NiAgF₄ [No. 65] was studied in SCAN+rVV10, where its net magnetic moment per f.u. equals 1.00 Bohr magnetons.
chalcopyrite BeSiSb₂ was studied in HSEsol, where its magnetic moment per formula unit equals 0.00 μB.
CuNbO3 [C2/m] was studied in hybrid DFT (HSE06), where its magnetic moment equals 0.00 μB per formula unit.
Within DFT (r2SCAN), Sr₂TiRuO₆ [No. 123] (remark: other calculations of this phase find no net moment) is found to have a net moment of 2.01 μB/formula unit.
Within DFT (r2SCAN), CsCdTl₃ [No. 123] is found to have a magnetic moment of 0.00 μB/formula unit.
Mg₂BeCo₅B₂ [No. 127] was studied in DFT (PBE), where its magnetic moment equals 0.00 μB/formula unit.
Within DFT-LDA, KTiSe₂ [No. 160] (remark: another spin order may be lower) is found to have a magnetic moment per formula unit of 0.77 μB.
Ni3Fe3Sn2 [P-6m2] was studied in DFT (PBEsol) (remark: another spin order may be lower), where its magnetic moment equals 7.08 μB per formula unit.
Ca₃Ru₂O₇ [No. 139] was studied in DFT (PBEsol) (remark: doubtful), where its total spin moment equals 3.67 μB per formula unit.
FeGa₂Al [No. 194] was studied in DFT (r2SCAN), where its net moment equals 0.00 μB/formula unit.
Within r²SCAN+rVV10, MnCdS₂ [No. 115] (remark: not the ground state) is found to have a total magnetic moment of 5.0 μB per formula unit.
Within DFT (r2SCAN), RbZn2(BO3)Cl2 [R32] is found to have a magnetic moment per formula unit of 0.00 μB.
Within r²SCANh, ilmenite-type ZnSiO3 [R-3] is found to have a total magnetic moment of 0.00 μB per formula unit.
Within r²SCAN+rVV10, LaYMgO₄ [No. 62] is found to have a net moment of 0.00 μB/formula unit.
Y₂RhGe₆ [No. 64] was studied in DFT (r2SCAN), where its magnetic moment equals 0.00 μB per formula unit.
Within DFT (r2SCAN), CsAgSiCl6 [P21] is found to have a total magnetic moment of 0.00 μB per formula unit.
NiCu₂ZnGa [No. 107] was studied in DFT (r2SCAN), where its total spin moment per formula unit equals 0.00 μB.
Ta₃Co₂Ir₉Cd₄ [No. 65] was studied in DFT (r2SCAN), where its magnetic moment equals 0.00 μB/formula unit.
CaNdV2O5 [P4/mmm] was studied in DFT (PBEsol) (remark: doubtful: the cells may be in different spin or electronic states, so their differences needn't come from the stated change; another spin order may be lower), where its net moment per formula unit equals 3.43 μB.
Pd₂Se₃ [No. 59] was studied in r²SCAN+rVV10, where its magnetic moment equals 0.00 μB per formula unit.
Within rVV10, SrVSb₂ [No. 166] (remark: another spin order may be lower) is found to have a net magnetic moment per f.u. of 1.47 Bohr magnetons.
Within DFT (PBE), LaFeGe3 [I4mm] is found to have a net moment per formula unit of 0.00 μB.
Within LAK, Fe₇InC₂ [No. 225] (remark: another spin order may be lower) is found to have a net magnetic moment per f.u. of 19.08 Bohr magnetons.
MgNiRh₂B [No. 123] was studied in DFT (r2SCAN), where its magnetic moment equals 0.87 μB/formula unit.